First-principles data

Sr2PdHgO4 in P4/mmm by SevenNet-0 (machine-learned potential) => volume of the conventional unit cell (8 atoms) 151.0 Å³